Na4CrV3O8 in C2/m / r²SCAN+U / cell volume (Z = 2) 332.5 Å³ / volume per atom 10.39 Å³